DFT results

- ScZrRhCu in F-43m, at 6 GPa: DFT-r2SCAN cell volume per atom 16.5 A^3/atom
- Ag2CdGeS3Te in Cm: MACE-MPA-0 (machine-learned potential) cell volume per atom 25.9 A^3/atom